First-principles data

Q: What does DFT-r2SCAN give for ZrHfCo₄Ge₄ (space group No. 65)?
A: The unit-cell volume is 286.6 Å³ and the number of formula units Z is 2.

Q: What does DFT-HSE06 give for Ta5C4N (space group R-3m)?
A: The volume of the conventional unit cell (hexagonal axes, Z = 3) is 327.9 Å³.